{"formula": "Ga2Li2MgZn", "sg": "I41/amd", "xc": "r²SCAN", "theoretical density [g cm⁻³]": 4.30, "crystal binding energy relative to isolated atoms [eV/atom]": 2.22, "electronic DOS g(EF) [per eV per atom]": 0.164}
{"formula": "O7SiTiY2", "sg": "P21", "xc": "r²SCAN", "theoretical density [g cm⁻³]": 4.02, "crystal binding energy relative to isolated atoms [eV/atom]": 6.95}
{"formula": "ThCr2Si2-type Co2LaSi2", "xc": "r²SCAN", "theoretical density [g cm⁻³]": 6.48, "crystal binding energy relative to isolated atoms [eV/atom]": 5.19}
{"formula": "IrRhSc2", "sg": "P4/mmm", "xc": "r²SCAN", "theoretical density [g cm⁻³]": 9.64, "formation energy with respect to competing phases [meV/atom]": 11, "electronic DOS g(EF) [per eV per atom]": 0.25}
{"formula": "BInO2", "sg": "R-3m", "xc": "r²SCAN", "theoretical density [g cm⁻³]": 3.46, "formation energy with respect to competing phases [meV/atom]": 20, "crystal binding energy relative to isolated atoms [eV/atom]": 5.56}
{"formula": "CeCo2Ni", "sg": "R-3m", "xc": "r²SCAN", "theoretical density [g cm⁻³]": 9.08, "formation energy with respect to competing phases [meV/atom]": 16, "crystal binding energy relative to isolated atoms [eV/atom]": 4.70, "electronic DOS g(EF) [per eV per atom]": 0.81}
{"formula": "La2LiO6Ru", "sg": "P21/c", "xc": "r²SCAN", "theoretical density [g cm⁻³]": 6.52, "formation energy with respect to competing phases [meV/atom]": -50, "crystal binding energy relative to isolated atoms [eV/atom]": 5.98}
{"formula": "NiP2", "sg": "Pnnm", "case": "spin polarisation off", "xc": "r²SCAN", "theoretical density [g cm⁻³]": 4.87, "crystal binding energy relative to isolated atoms [eV/atom]": 4.24, "electronic DOS g(EF) [per eV per atom]": 0.187, "experiment": "NiP2 (phase not stated): density 4.7 g/cm³ (synthesised at 65 kbar)"}
{"formula": "SrLuAlO4", "sg": "I4mm", "xc": "r²SCAN", "theoretical density [g cm⁻³]": 7.22, "formation energy with respect to competing phases [meV/atom]": 86, "crystal binding energy relative to isolated atoms [eV/atom]": 6.39}
{"formula": "Cl4KNbO", "sg": "C2", "xc": "r²SCAN+rVV10", "theoretical density [g cm⁻³]": 2.91, "formation energy with respect to competing phases [meV/atom]": -11, "crystal binding energy relative to isolated atoms [eV/atom]": 4.36}
{"formula": "La2P2Y", "sg": "I4/mmm", "xc": "r²SCAN", "theoretical density [g cm⁻³]": 4.68, "crystal binding energy relative to isolated atoms [eV/atom]": 5.15, "electronic DOS g(EF) [per eV per atom]": 0.76}
{"formula": "ClHSr", "sg": "P4/nmm", "xc": "r²SCAN", "theoretical density [g cm⁻³]": 3.51, "formation energy with respect to competing phases [meV/atom]": -49, "crystal binding energy relative to isolated atoms [eV/atom]": 3.63, "experiment": "density 3.52 g/cm³ (PbFCl type)"}
{"formula": "CrGdO4", "sg": "I41/amd", "xc": "PBE", "theoretical density [g cm⁻³]": 5.44, "formation energy with respect to competing phases [meV/atom]": -47, "crystal binding energy relative to isolated atoms [eV/atom]": 6.00, "electronic DOS g(EF) [per eV per atom]": 0.80}
{"formula": "ThMo2O8", "sg": "I4/m", "xc": "r²SCAN", "theoretical density [g cm⁻³]": 4.36, "crystal binding energy relative to isolated atoms [eV/atom]": 6.32, "experiment": "ThMo2O8 (β (orthorhombic, low-temperature), Pbca): density 5.01 g/cm³"}
{"formula": "SrRh2Zn2", "sg": "I4/mmm", "xc": "PBE", "theoretical density [g cm⁻³]": 7.21, "formation energy with respect to competing phases [meV/atom]": 5, "crystal binding energy relative to isolated atoms [eV/atom]": 3.37, "electronic DOS g(EF) [per eV per atom]": 0.41}
{"formula": "HgTe3Tl4", "sg": "I4/mcm", "xc": "r²SCAN+rVV10", "theoretical density [g cm⁻³]": 9.54, "crystal binding energy relative to isolated atoms [eV/atom]": 2.48, "electronic DOS g(EF) [per eV per atom]": 0.246}
{"formula": "BBe2F2LiO3", "sg": "P321", "xc": "r²SCAN", "theoretical density [g cm⁻³]": 2.06, "crystal binding energy relative to isolated atoms [eV/atom]": 5.72}
{"formula": "CN2Pb3S2", "sg": "C2/m", "xc": "r²SCAN+rVV10", "theoretical density [g cm⁻³]": 6.98, "formation energy with respect to competing phases [meV/atom]": 57, "crystal binding energy relative to isolated atoms [eV/atom]": 4.39}
{"formula": "CrNi2Si2V", "sg": "P21/m", "xc": "r²SCAN", "theoretical density [g cm⁻³]": 6.28, "formation energy with respect to competing phases [meV/atom]": -9, "crystal binding energy relative to isolated atoms [eV/atom]": 4.99, "electronic DOS g(EF) [per eV per atom]": 0.40}
{"formula": "CoAsS", "sg": "Pmn21", "xc": "r²SCAN+rVV10", "theoretical density [g cm⁻³]": 6.31, "formation energy with respect to competing phases [meV/atom]": -80, "crystal binding energy relative to isolated atoms [eV/atom]": 4.23, "experiment": "CoAsS (cobaltite, Pca21): density 6.33 g/cm³ (from specific gravity)"}
{"formula": "NiAs-type PV", "case": "spin polarisation off", "xc": "r²SCAN", "theoretical density [g cm⁻³]": 5.12, "crystal binding energy relative to isolated atoms [eV/atom]": 4.92, "electronic DOS g(EF) [per eV per atom]": 0.61, "experiment": "PV (P63/mmc): density 5 g/cm³ (specific gravity)"}
{"formula": "CNZr2", "sg": "P4/nmm", "case": "2/2 SL", "xc": "PBEsol", "theoretical density [g cm⁻³]": 7.049, "mean nearest-neighbor separation [Å]": 2.275, "length of lattice vector a [Å]": 3.259, "c lattice constant [Å]": 9.250, "average distance from C to its 6 nearest neighbors [Å]": 2.300, "average distance from N to its 6 nearest neighbors [Å]": 2.315}
{"formula": "Sc4Se5", "sg": "I4/m", "xc": "r²SCAN", "theoretical density [g cm⁻³]": 4.79, "formation energy with respect to competing phases [meV/atom]": 15, "crystal binding energy relative to isolated atoms [eV/atom]": 5.13, "electronic DOS g(EF) [per eV per atom]": 0.43}
{"formula": "LiN2Ta", "sg": "R-3m", "xc": "PBE", "theoretical density [g cm⁻³]": 8.49, "crystal binding energy relative to isolated atoms [eV/atom]": 6.11}